DFT results

Y6AlSb2 (P-62m)
functional: GGA-PBEsol
cell volume V (Z = 1): 245.2 Å³

TaTi2C2Si (P-6m2)
functional: r²SCAN
cell volume V (12 atoms): 147.3 Å³

intermetallic Ag3Sn (P-6m2)
functional: LDA
cell volume V: 72.24 Å³
number of formula units Z: 1

barium aluminum selenide BaAl4Se7 (Pc)
functional: vdW-DF-cx
cell volume V (24 atoms): 622.1 Å³

ordered Mg0.5Zn0.5S0.25Se0.25Te0.5 (P4mm)
functional: rev-vdW-DF2
cell volume V (8 atoms): 177.1 Å³

CsNO3 (P31)
functional: GGA-PBE
cell volume V: 861.7 Å³
number of atoms in the cell: 45

Si15BC16 (Cm)
functional: r²SCANh
cell volume V (128 atoms): 1304 Å³

intermetallic CoSn2 (I4/mcm)
functional: r²SCAN+rVV10
cell volume V: 213.5 Å³
number of formula units Z: 4

intermetallic Pd3Hg (I4/mmm)
functional: r²SCAN+SOC
cell volume V: 128.5 Å³
number of formula units Z: 2

lanthanum scandium phosphide LaScP (I4/mmm)
functional: GGA-PBEsol
cell volume V (12 atoms): 271.1 Å³

Zr8Ru3Zn (P422)
functional: r²SCAN
cell volume V: 242.5 Å³
number of atoms in the cell: 12
volume per atom: 20.21 Å³

intermetallic Ni2RuAl2 (I4/mmm)
functional: r²SCAN
cell volume V (Z = 2): 121.7 Å³
volume per atom: 12.17 Å³